crystal  space group  method  result
InIr2B  Cmcm, no. 63  RPA@r2SCAN  formation energy -0.20 eV per atom
CrVP2O8F2  P-1, no. 2  r2SCAN+U  frequency of the highest phonon mode 1234 cm-1; highest LO phonon frequency at Γ 1218 cm-1; average phonon frequency ⟨ω⟩ 479 cm-1; equivalent Debye temperature for the first phonon frequency moment 919 K; widest phononic band gap 138 cm-1; energy of zero-point lattice vibrations 89.1 meV atom⁻¹